First-principles data

With r²SCAN+U+rVV10, we obtain for CsBaFe2Cl8 [C2/m] a magnetization of 0.28 T and a spin polarization of the density of states at the Fermi level of -100 %. Calculations on Fe2CrGe [F-43m] with r2SCAN yield a magnetization of 0.46 T and a spin polarization of the density of states at the Fermi level of 47 %. With r2SCAN, we obtain for NiCo5Sc6 [Cmmm] a magnetization of 0.11 T and a spin polarization of the density of states at the Fermi level of 37 %. With r²SCAN+rVV10, we obtain for CsPb2NpCl8 [P-1] a magnetization of 0.12 T. Calculations on CoZr3N [Cmcm] with r2SCAN yield a magnetization of 0.11 T and a spin polarization of the density of states at the Fermi level of 7 %. Calculations on IrSrBa4 [C2/c] with r2SCAN yield a magnetization of 0.022 T and a spin polarization of the density of states at the Fermi level of -9 %. Calculations on NbRu2Cu [P4/mmm] with r2SCAN yield a magnetization of 0.15 T and a spin polarization of the density of states at the Fermi level of 15 %. Calculations on Hg2NaK3F9 [P-3m1] with r2SCAN yield a magnetization of 0.046 T and a spin polarization of the density of states at the Fermi level of -100 %. Calculations on Ca5Ba [P-62m] with r2SCAN yield a magnetization of 0.005 T and a spin polarization of the density of states at the Fermi level of -28 %. With r2SCAN, we obtain for Sn2RuSc6 [P-62m] a magnetization of 0.056 T and a spin polarization of the density of states at the Fermi level of 33 %. With r2SCAN, we obtain for ordered Hf0.5Ti1.5Fe [P4/mmm] a magnetization of 0.044 T and a spin polarization of the density of states at the Fermi level of -1 %. Calculations on LaFe2Ge2 [I4/mmm] with r2SCAN yield a magnetization of 0.69 T and a spin polarization of the density of states at the Fermi level of -41 %. Calculations on UPd3Rb2S6 [Fmmm] with r2SCAN yield a magnetization of 0.076 T. Calculations on MnMo3B4 [Pmm2] with r2SCAN yield a magnetization of 0.40 T and a spin polarization of the density of states at the Fermi level of -5 %. Calculations on Pt2Ir2Ni3 [C2/m] with r2SCAN yield a magnetization of 0.52 T and a spin polarization of the density of states at the Fermi level of -34 %. Calculations on HfFe4Ni15 [P4/mmm] with r2SCAN yield a magnetization of 1.12 T and a spin polarization of the density of states at the Fermi level of -58 %. Calculations on AlRh12Fe3 [P4/mmm] with r2SCAN yield a magnetization of 0.23 T and a spin polarization of the density of states at the Fermi level of -9 %. Calculations on CuRh2Sc [P4/mmm] with r2SCAN yield a magnetization of 0.12 T and a spin polarization of the density of states at the Fermi level of -45 %. Calculations on PuNa5O6 [C2/m] with r2SCAN yield a magnetization of 0.076 T. With r²SCAN+U, we obtain for Mn3Ni2O8 [C2/m] a magnetization of 0.45 T. Calculations on V2GdRb3O8 [P-3m1] with r2SCAN yield a magnetization of 0.33 T. Calculations on Rh2RuNi8 [C2/m] with r2SCAN yield a magnetization of 0.86 T and a spin polarization of the density of states at the Fermi level of -47 %. With r²SCAN+U, we obtain for orthorhombic Ni2La3O7 [Cmcm] a magnetization of 0.23 T and a spin polarization of the density of states at the Fermi level of 100 %. With r²SCAN+U, we obtain for AgCeP4O12 [P2_1/c] a magnetization of 0.048 T. With r²SCAN+rVV10, we obtain for TaI2Br5 [I4mm] a magnetization of 0.021 T and a spin polarization of the density of states at the Fermi level of -84 %. Calculations on CeCaTlBr6 [P-31c] with r²SCAN+U yield a magnetization of 0.034 T. With r²SCAN+U, we obtain for MoU3K4O12 [I4/mmm] a magnetization of 0.15 T. With r²SCAN+rVV10, we obtain for BiY2 [I4/mmm] a magnetization of 0.16 T and a spin polarization of the density of states at the Fermi level of -7 %. With r2SCAN, we obtain for Pa2CrO7 [R-3m] a magnetization of 0.19 T and a spin polarization of the density of states at the Fermi level of 100 %. Calculations on Au2Co3Ta2 [R-3m] with r2SCAN yield a magnetization of 0.20 T and a spin polarization of the density of states at the Fermi level of 9 %. Calculations on Ni3Fe2Ca [P6/mmm] with r2SCAN yield a magnetization of 1.03 T and a spin polarization of the density of states at the Fermi level of -37 %. With r²SCAN+U, we obtain for Bi5Cu2O12 [C2/m] a magnetization of 0.23 T and a spin polarization of the density of states at the Fermi level of -93 %.